crystal  symmetry  functional  result
C9H9BrO3  P21, no. 4  r²SCAN+rVV10  density-of-states mass of conduction electrons 4.5 mₑ; effective density of states at the conduction band edge at 300 K 2.4e+20 cm^-3; E_CB2 − E_CB1 0.01 eV; m_h* 4.6 mₑ; valence band DOS mass 11 mₑ; effective valence band density of states (300 K) 9.5e+20 cm^-3
Rb3Sr2RhO6  C2/m  r²SCAN  density-of-states mass of conduction electrons 4.4 mₑ; effective density of states at the conduction band edge at 300 K 2.3e+20 cm^-3; energy distance to the next-lowest conduction band with the same spin orientation 0.04 eV; separation between E_c↑ and E_c↓ 1.72 eV; m_h* 9.7 mₑ; valence band DOS mass 10 mₑ
Cd2P3I  C2/c, no. 15  r²SCAN  density-of-states mass of conduction electrons 0.49 mₑ; effective density of states at the conduction band edge at 300 K 8.5e+18 cm^-3; E_CB2 − E_CB1 0.74 eV; m_h* 0.70 mₑ; valence band DOS mass 1.1 mₑ; effective valence band density of states (300 K) 2.9e+19 cm^-3
Er2MgS4  Fd-3m  r²SCAN  density-of-states mass of conduction electrons 0.45 mₑ; effective density of states at the conduction band edge at 300 K 7.6e+18 cm^-3; E_CB2 − E_CB1 0.41 eV; m_h* 1.2 mₑ; valence band DOS mass 2.8 mₑ; effective valence band density of states (300 K) 1.2e+20 cm^-3
ordered Cs0.25Na0.75I  Cmmm, no. 65  r²SCAN+rVV10  density-of-states mass of conduction electrons 0.32 mₑ; effective density of states at the conduction band edge at 300 K 4.6e+18 cm^-3; E_CB2 − E_CB1 0.99 eV; m_h* 2.0 mₑ; valence band DOS mass 2.8 mₑ; effective valence band density of states (300 K) 1.1e+20 cm^-3
C15H16ClCuN3O2  P-1, no. 2  r²SCAN+rVV10  density-of-states mass of conduction electrons 13 mₑ; effective density of states at the conduction band edge at 300 K 1.2e+21 cm^-3; energy distance to the next-lowest conduction band with the same spin orientation 0.01 eV; separation between E_c↑ and E_c↓ 0.28 eV; m_h* 41 mₑ; valence band DOS mass 10 mₑ
KNa3Al4Se6  C2/m, no. 12  r²SCAN+rVV10  density-of-states mass of conduction electrons 1.0 mₑ; effective density of states at the conduction band edge at 300 K 2.6e+19 cm^-3; E_CB2 − E_CB1 0.43 eV; m_h* 0.65 mₑ; valence band DOS mass 1.4 mₑ; effective valence band density of states (300 K) 4.3e+19 cm^-3
BaBi2SnS6  R3, no. 146  r²SCAN+rVV10  density-of-states mass of conduction electrons 3.6 mₑ; effective density of states at the conduction band edge at 300 K 1.7e+20 cm^-3; E_CB2 − E_CB1 0.92 eV; m_h* 0.53 mₑ; valence band DOS mass 0.51 mₑ; effective valence band density of states (300 K) 9.1e+18 cm^-3
K2FeC4O4  Fddd, no. 70  r²SCAN  density-of-states mass of conduction electrons 7.8 mₑ; effective density of states at the conduction band edge at 300 K 5.5e+20 cm^-3; E_CB2 − E_CB1 0.00 eV; m_h* 12 mₑ; valence band DOS mass 13 mₑ; effective valence band density of states (300 K) 1.2e+21 cm^-3
Tl2TaCl4F2  C2/m, no. 12  r²SCAN+rVV10  density-of-states mass of conduction electrons 11 mₑ; effective density of states at the conduction band edge at 300 K 9.2e+20 cm^-3; energy distance to the next-lowest conduction band with the same spin orientation 0.01 eV; m_h* 4.5 mₑ; valence band DOS mass 5.0 mₑ; effective valence band density of states (300 K) 2.8e+20 cm^-3
NaCrHfO4  Imma, no. 74  r²SCAN+U  density-of-states mass of conduction electrons 2.2 mₑ; effective density of states at the conduction band edge at 300 K 8.4e+19 cm^-3; energy distance to the next-lowest conduction band with the same spin orientation 0.00 eV; m_h* 7.0 mₑ; valence band DOS mass 8.3 mₑ; effective valence band density of states (300 K) 6e+20 cm^-3
Cs3Dy2ScTe6  C2/m, no. 12  r²SCAN+rVV10  density-of-states mass of conduction electrons 1.3 mₑ; effective density of states at the conduction band edge at 300 K 3.9e+19 cm^-3; E_CB2 − E_CB1 0.20 eV; m_h* 0.51 mₑ; valence band DOS mass 1.0 mₑ; effective valence band density of states (300 K) 2.5e+19 cm^-3
CsTlAgBr6  C2  r²SCAN+rVV10  density-of-states mass of conduction electrons 7.5 mₑ; effective density of states at the conduction band edge at 300 K 5.1e+20 cm^-3; energy distance to the next-lowest conduction band with the same spin orientation 0.94 eV; m_h* 23 mₑ; valence band DOS mass 9.7 mₑ; effective valence band density of states (300 K) 7.6e+20 cm^-3
CsIF2  P63/mmc, no. 194  r²SCAN  density-of-states mass of conduction electrons 0.98 mₑ; effective density of states at the conduction band edge at 300 K 2.5e+19 cm^-3; E_CB2 − E_CB1 0.54 eV; m_h* 4.5 mₑ; valence band DOS mass 7.6 mₑ; effective valence band density of states (300 K) 5.3e+20 cm^-3
Ruddlesden–Popper SrTb2Fe2O7  -  r²SCAN+U  density-of-states mass of conduction electrons 7.9 mₑ; effective density of states at the conduction band edge at 300 K 5.6e+20 cm^-3; energy distance to the next-lowest conduction band with the same spin orientation 0.00 eV; m_h* 1.4 mₑ; valence band DOS mass 5.4 mₑ; effective valence band density of states (300 K) 3.2e+20 cm^-3
SrTh(CN2)3  R3, no. 146  r²SCAN  density-of-states mass of conduction electrons 1.5 mₑ; effective density of states at the conduction band edge at 300 K 4.7e+19 cm^-3; E_CB2 − E_CB1 0.37 eV; m_h* 1.7 mₑ; valence band DOS mass 3.1 mₑ; effective valence band density of states (300 K) 1.3e+20 cm^-3
Cs3Bi  Fm-3m, no. 225  r²SCAN+rVV10  density-of-states mass of conduction electrons 0.17 mₑ; effective density of states at the conduction band edge at 300 K 1.8e+18 cm^-3; E_CB2 − E_CB1 0.33 eV; m_h* 0.92 mₑ; valence band DOS mass 3.0 mₑ; effective valence band density of states (300 K) 1.3e+20 cm^-3
Pa(SO4)2Cl  P-3m1, no. 164  r²SCAN  density-of-states mass of conduction electrons 7.1 mₑ; effective density of states at the conduction band edge at 300 K 4.7e+20 cm^-3; E_CB2 − E_CB1 0.04 eV; m_h* 3.6 mₑ; valence band DOS mass 6.9 mₑ; effective valence band density of states (300 K) 4.6e+20 cm^-3
RbY(NH2)4  C2/c, no. 15  r²SCAN  density-of-states mass of conduction electrons 0.48 mₑ; effective density of states at the conduction band edge at 300 K 8.4e+18 cm^-3; E_CB2 − E_CB1 1.40 eV; m_h* 6.3 mₑ; valence band DOS mass 13 mₑ; effective valence band density of states (300 K) 1.2e+21 cm^-3
Nb15MoO40F  C2, no. 5  r²SCAN  density-of-states mass of conduction electrons 2.3 mₑ; effective density of states at the conduction band edge at 300 K 8.8e+19 cm^-3; E_CB2 − E_CB1 0.02 eV; m_h* 6.4 mₑ; valence band DOS mass 6.1 mₑ; effective valence band density of states (300 K) 3.7e+20 cm^-3
Cs3PmTm2Te6  C2/m, no. 12  r²SCAN+rVV10  density-of-states mass of conduction electrons 1.2 mₑ; effective density of states at the conduction band edge at 300 K 3.3e+19 cm^-3; E_CB2 − E_CB1 0.28 eV; m_h* 0.53 mₑ; valence band DOS mass 1.1 mₑ; effective valence band density of states (300 K) 2.7e+19 cm^-3
CaNi2O3(O2)  Pmmn, no. 59  r²SCAN+U  density-of-states mass of conduction electrons 1.7 mₑ; effective density of states at the conduction band edge at 300 K 5.6e+19 cm^-3; energy distance to the next-lowest conduction band with the same spin orientation 0.07 eV; m_h* 1.8 mₑ; valence band DOS mass 4.2 mₑ; effective valence band density of states (300 K) 2.1e+20 cm^-3
LiYCdBr6  P-31c, no. 163  r²SCAN+rVV10  density-of-states mass of conduction electrons 0.68 mₑ; effective density of states at the conduction band edge at 300 K 1.4e+19 cm^-3; E_CB2 − E_CB1 0.02 eV; m_h* 2.5 mₑ; valence band DOS mass 3.4 mₑ; effective valence band density of states (300 K) 1.6e+20 cm^-3
RbAuPuS3  Cmcm, no. 63  r²SCAN+rVV10  density-of-states mass of conduction electrons 5.7 mₑ; effective density of states at the conduction band edge at 300 K 3.4e+20 cm^-3; energy distance to the next-lowest conduction band with the same spin orientation 0.00 eV; m_h* 1.7 mₑ; valence band DOS mass 2.7 mₑ; effective valence band density of states (300 K) 1.1e+20 cm^-3